{"compound": "cadmium thiochromite thiospinel", "method": "OFR2", "net moment per formula unit [μB]": 6.00}
{"compound": "KCoI4", "space_group": "P4/nbm", "method": "r2SCAN+rVV10", "net moment per formula unit [μB]": 0.00}